DFT results

Within SevenNet-l3i5 (machine-learned potential), LaSi (space group Cmcm) is found to have a conventional cell volume (16 atoms) of 410.9 Å³ and a volume per atom of 25.68 Å³.

Within r²SCAN, the hafnium zirconium nitride HfZr$_{5}$N$_{4}$ (space group R-3m) is found to have a conventional cell volume (hexagonal axes) of 433.5 Å³ and a number of formula units Z of 3.

Within r²SCAN, intermetallic MoAl$_{2}$ (space group Cmcm) is found to have a conventional cell volume (12 atoms) of 180.2 Å³.

Within r²SCAN, PbNbS3 (space group P2) is found to have a conventional cell volume of 477.6 Å³ and a number of formula units Z of 4.

the calcium yttrium hydride CaYH$_{5}$ (space group P4/mmm) was studied in r2SCANh, where its conventional cell volume equals 73.57 Å³ and its number of atoms in the cell equals 7.

intermetallic RhPt$_{2}$Zn (space group I-4m2) was studied in GGA-PBEsol, where its conventional cell volume equals 113.7 Å³, its number of formula units Z equals 2 and its volume per atom equals 14.21 Å³.

half-Heusler TiIrSb (space group F-43m) was studied in AM05, where its conventional cell volume (Z = 4) equals 226.8 Å³.

Within r²SCAN, In3GaN2As2 (space group Amm2) is found to have a conventional cell volume of 321.0 Å³ and a number of formula units Z of 2.

the lead tin selenide Pb$_{7}$SnSe$_{8}$ (space group P4/mmm) was studied in r²SCAN, where its conventional cell volume (16 atoms) equals 468.2 Å³ and its volume per atom equals 29.26 Å³.

Within PET-OMAD-S (machine-learned potential), the tin vanadium nitride Sn$_{3}$VN (space group C2/m) (remark: doubtful: the cells may differ in a second way, such as a distortion that only some of them made, so their differences needn't come from the stated change) is found to have a conventional cell volume (20 atoms) of 414.4 Å³ and a volume per atom of 20.72 Å³.

the zirconium tin oxide ZrSnO$_{4}$ (space group Cmmm) was studied in rigid-ion Morse (force field), where its conventional cell volume equals 148.6 Å³ and its number of formula units Z equals 2.

Within HSE06+D3, ZnSbO$_{2}$Cl (space group P2$_{1}$/m) is found to have a conventional cell volume (10 atoms) of 157.8 Å³ and a volume per atom of 15.78 Å³.

Within GGA-PBEsol, MgCd2ZnO4 (space group P3m1) is found to have a conventional cell volume of 111.6 Å³ and a number of formula units Z of 1.

1T-hafnium disulfide was studied in rVV10, where its conventional cell volume (3 atoms) equals 68.14 Å³.

In2NiCu (space group P4/mmm) was studied in PET-OMat-S (machine-learned potential), where its conventional cell volume (4 atoms) equals 65.19 Å³.

the magnesium cadmium mercury telluride MgCd$_{2}$Hg$_{2}$Te$_{5}$ (space group Imm2) was studied in r²SCAN, where its conventional cell volume equals 701.2 Å³, its number of atoms in the cell equals 20 and its volume per atom equals 35.06 Å³.